At the HSE06 hybrid DFT level, TaCr2InB4 (Pmmm) shows a formation energy of -0.12 eV/atom.